Computed values

| Compound | Space group | Method | Result |
|---|---|---|---|
| BaPbS2 | Pm | optB88-vdW | volume of the unit cell (Z = 1) 126.0 Å³ |
| wurtzite ZnTe | P63mc | PET-OMAD-S (machine-learned potential) | unit cell volume 112.1 Å³; number of formula units Z 2; volume per atom 28.02 Å³ |
| Mg4Te3SO16 | P-43m | SevenNet-l3i5 (machine-learned potential) | unit cell volume 606.4 Å³; number of formula units Z 1 |
| fluorite-type cobalt disilicide | #225 | optB88-vdW | conventional cell volume 155.0 Å³; number of formula units Z 4 |
| BaIrCuGa | #160 | r2SCAN | conventional cell volume (hexagonal axes) 274.9 Å³; number of formula units Z 3 |
| Ga$_{5}$P$_{4}$Sb | #160 | PET-OMat-S (machine-learned potential) | unit-cell volume (hexagonal axes) 675.4 Å³; number of formula units Z 3 |
| NaLuO$_{2}$ | #166 | PET-OMat-S (machine-learned potential) | unit-cell volume (hexagonal axes) 159.5 Å³; number of atoms in the cell 12; volume per atom 13.29 Å³ |
| InGaS$_{2}$ | #186 | optB88-vdW | unit cell volume 197.6 Å³; number of formula units Z 2 |
| Ni$_{3}$MnTe$_{4}$ | #164 | r2SCAN | cell volume 161.3 Å³; number of atoms in the cell 8 |
| LiCaGa$_{3}$ | #166 | r2SCAN | unit cell volume (hexagonal axes) 556.5 Å³; number of formula units Z 6; volume per atom 18.55 Å³ |
| ZnCd$_{5}$S$_{4}$Te$_{2}$ | #1 | MACE-MPA-0 (machine-learned potential) | volume of the conventional unit cell 337.1 Å³; number of formula units Z 1; volume per atom 28.09 Å³ |
| mercury tungstate | #15 | PET-OMAD-S (machine-learned potential) | unit-cell volume (24 atoms) 341.3 Å³ |